PbCdYb (space group P-62m) was studied in r²SCAN, where its percent change of axes for 1 percent of volume (a) equals 0.36 and its percent change of axes for 1 percent of volume (c) equals 0.29.

GaMn2Ge (space group I4mm) was studied in r²SCAN, where its percent change of axes for 1 percent of volume (a) equals 0.35 and its percent change of axes for 1 percent of volume (c) equals 0.30.